Computed values

Within r2SCAN+rVV10, ZnSe(100) [F-43m] with an Y3Ge5(011) [Fdd2] overlayer is found to have a shortest nearest-neighbor distance across the interface of 2.56 Å and an interfacial dipole energy of -1.51 eV.